| Formula | Symmetry | Functional | Result |
|---|---|---|---|
| CaF2 | Fm-3m | DFT-LDA | unit-cell volume (12 atoms) 154.6 Å³; volume per atom 12.88 Å³ |
| As2 Au1 Ba2 Li1 | P$\bar{6}$m2, hexagonal | r2SCAN+rVV10 | unit-cell volume (Z = 1) 161.6 Å³ |
| Fe4 Ga1 Ir1 | P4/mmm, tetragonal | r²SCAN | unit cell volume (6 atoms) 75.48 Å³ |
| Cu2ScGaO4 | P-3m1 | r2SCAN+U | unit-cell volume (Z = 1) 94.72 Å³ |